Calculated properties

## TiZnAl [Imma, No. 74]
r2SCAN meta-GGA results
elastic shear modulus: 90.2 GPa
Young's modulus (Y): 216 GPa
Poisson coefficient: 0.20
density: 5.10 g/cm^3
bulk modulus B: 119 GPa
universal elastic anisotropy index: 0.04

## Hf4Rh3Zn [I4/mmm, No. 139]
r2SCAN meta-GGA results
elastic shear modulus: 44.5 GPa
Young's modulus (Y): 121 GPa
Poisson coefficient: 0.36
density: 12.8 g/cm^3
bulk modulus B: 148 GPa
universal elastic anisotropy index: 0.16

## CoNi3Si4 [Pm, No. 6]
r2SCAN meta-GGA results
elastic shear modulus: 91.6 GPa
Young's modulus (Y): 237 GPa
Poisson coefficient: 0.29
density: 6.11 g/cm^3
bulk modulus B: 189 GPa
universal elastic anisotropy index: 2.9

## Ba2AgZn3Ge4 [P-4m2]
r2SCAN meta-GGA results
elastic shear modulus: 36.2 GPa
Young's modulus (Y): 90.6 GPa
Poisson coefficient: 0.25
density: 6.56 g/cm^3
bulk modulus B: 60.9 GPa
universal elastic anisotropy index: 0.29

## YZnIn2 [P4/mmm, No. 123]
r2SCAN meta-GGA results
elastic shear modulus: 46.0 GPa
Young's modulus (Y): 112 GPa
Poisson coefficient: 0.22
density: 7.13 g/cm^3
bulk modulus B: 66.9 GPa
universal elastic anisotropy index: 0.05

## CsScTe2 [I4/mcm, No. 140]
r2SCAN meta-GGA results
elastic shear modulus: 9 GPa
Young's modulus (Y): 22 GPa

## CrB-type YGe [Cmcm, No. 63]
r2SCAN meta-GGA results
elastic shear modulus: 59.7 GPa
Young's modulus (Y): 145 GPa
Poisson coefficient: 0.22
density: 5.90 g/cm^3
bulk modulus B: 84.8 GPa
universal elastic anisotropy index: 0.72

## Cu(NH3)2(C2N3)2 [P2_1/c, No. 14]
r²SCAN+rVV10 results
elastic shear modulus: 8 GPa
Young's modulus (Y): 20 GPa

## copper(II) molybdate-III [P-1, No. 2]
r²SCAN+U results
elastic shear modulus: 54 GPa
Young's modulus (Y): 139 GPa

## Ti3SiN2 [P6_3/mmc, No. 194]
r2SCAN meta-GGA results
elastic shear modulus: 138 GPa
Young's modulus (Y): 342 GPa
Poisson coefficient: 0.24
density: 4.89 g/cm^3
bulk modulus B: 219 GPa
universal elastic anisotropy index: 0.17

## AsP3 [Pm, No. 6]
r²SCAN+rVV10 results
elastic shear modulus: 21.7 GPa
Young's modulus (Y): 53.5 GPa
Poisson coefficient: 0.23
density: 3.30 g/cm^3
bulk modulus B: 25.2 GPa
universal elastic anisotropy index: 6.0

## Ag2TiF7 [C2/c, No. 15]
r2SCAN meta-GGA results
elastic shear modulus: 23.9 GPa
Young's modulus (Y): 61.9 GPa
Poisson coefficient: 0.30
density: 5.13 g/cm^3
bulk modulus B: 41.7 GPa
universal elastic anisotropy index: 1.6

## ordered Sr0.05Ca0.95 [P4/mmm, No. 123]
r2SCAN meta-GGA results
elastic shear modulus: 8.9 GPa
Young's modulus (Y): 22.9 GPa
Poisson coefficient: 0.28
density: 1.61 g/cm^3
bulk modulus B: 17.5 GPa
universal elastic anisotropy index: 3.5

## Zr4CuZn [P4/mcc]
r2SCAN meta-GGA results
elastic shear modulus: 17 GPa
Young's modulus (Y): 50 GPa

## YPdAs [Pnma]
r2SCAN meta-GGA results
elastic shear modulus: 55.3 GPa
Young's modulus (Y): 143 GPa
Poisson coefficient: 0.29
density: 7.78 g/cm^3
bulk modulus B: 113 GPa
universal elastic anisotropy index: 0.12

## Bi2CoSnO6 [P2_1/c, No. 14]
r²SCAN+U results
elastic shear modulus: 58.6 GPa
Young's modulus (Y): 156 GPa
Poisson coefficient: 0.33
density: 8.93 g/cm^3
bulk modulus B: 154 GPa
universal elastic anisotropy index: 0.33

## CaAu2In [P6_3/mmc, No. 194]
r2SCAN meta-GGA results
elastic shear modulus: 30.2 GPa
Young's modulus (Y): 80.2 GPa
Poisson coefficient: 0.33
density: 10.3 g/cm^3
bulk modulus B: 76.4 GPa
universal elastic anisotropy index: 0.09

## BaAu2ZnGa [I-4m2, No. 119]
r2SCAN meta-GGA results
elastic shear modulus: 13.5 GPa
Young's modulus (Y): 37.9 GPa
Poisson coefficient: 0.40
density: 9.62 g/cm^3
bulk modulus B: 63.9 GPa
universal elastic anisotropy index: 3.9

## YBe2B4O8(BO3) [Pna2_1, No. 33]
r2SCAN meta-GGA results
elastic shear modulus: 60.8 GPa
Young's modulus (Y): 155 GPa
Poisson coefficient: 0.28
density: 3.03 g/cm^3
bulk modulus B: 114 GPa
universal elastic anisotropy index: 0.30

## SrCaBi3 [Pnna]
r²SCAN+rVV10 results
elastic shear modulus: 20.4 GPa
Young's modulus (Y): 52.6 GPa
Poisson coefficient: 0.29
density: 7.55 g/cm^3
bulk modulus B: 40.7 GPa
universal elastic anisotropy index: 0.29

## Ti3NiIr2Zn2Al [Amm2]
r2SCAN meta-GGA results
elastic shear modulus: 69.2 GPa
Young's modulus (Y): 184 GPa
Poisson coefficient: 0.33
density: 9.50 g/cm^3
bulk modulus B: 175 GPa

## C15 HfZn2 [Fd-3m]
r2SCAN meta-GGA results
elastic shear modulus: 76.9 GPa
Young's modulus (Y): 191 GPa
Poisson coefficient: 0.24
density: 10.6 g/cm^3
bulk modulus B: 122 GPa
universal elastic anisotropy index: 0.02

## Lu2AlSi2 [Immm, No. 71]
r2SCAN meta-GGA results
elastic shear modulus: 67.3 GPa
Young's modulus (Y): 165 GPa
Poisson coefficient: 0.22
density: 7.62 g/cm^3
bulk modulus B: 98.9 GPa
universal elastic anisotropy index: 0.36

## La3Zn2Ga [P4/mmm, No. 123]
r2SCAN meta-GGA results
elastic shear modulus: 25.4 GPa
Young's modulus (Y): 65.1 GPa
Poisson coefficient: 0.28
density: 6.42 g/cm^3
bulk modulus B: 49.9 GPa
universal elastic anisotropy index: 0.65

## GdNi4B [P6/mmm, No. 191]
r2SCAN meta-GGA results
elastic shear modulus: 82.0 GPa
Young's modulus (Y): 212 GPa
Poisson coefficient: 0.29
density: 9.09 g/cm^3
bulk modulus B: 171 GPa
universal elastic anisotropy index: 0.05

## WMo3Te8 [P63/mmc]
r²SCAN+rVV10 results
elastic shear modulus: 30 GPa
Young's modulus (Y): 72 GPa

## BaLu2Se4 [Pnma, No. 62]
r2SCAN meta-GGA results
elastic shear modulus: 33 GPa
Young's modulus (Y): 83 GPa

## NiCu2 [P-3m1, No. 164]
GGA-PBEsol results
elastic shear modulus: 76 GPa
Young's modulus (Y): 201 GPa

## Ba2IrAu [P21/m]
r2SCAN meta-GGA results
elastic shear modulus: 15.8 GPa
Young's modulus (Y): 41.6 GPa
Poisson coefficient: 0.32
density: 8.46 g/cm^3
bulk modulus B: 35.1 GPa
universal elastic anisotropy index: 0.96

## SrYPt2P2 [P-3m1, No. 164]
r2SCAN meta-GGA results
elastic shear modulus: 48.7 GPa
Young's modulus (Y): 127 GPa
Poisson coefficient: 0.31
density: 8.50 g/cm^3
bulk modulus B: 105 GPa
universal elastic anisotropy index: 0.41

## Ba2Nb7O10 [I4/mmm, No. 139]
r2SCAN meta-GGA results
elastic shear modulus: 101 GPa
Young's modulus (Y): 257 GPa

## La4RhSi3 [Pmm2, No. 25]
r2SCAN meta-GGA results
elastic shear modulus: 20.2 GPa
Young's modulus (Y): 54.9 GPa
Poisson coefficient: 0.36
density: 6.04 g/cm^3
bulk modulus B: 61.9 GPa
universal elastic anisotropy index: 2.1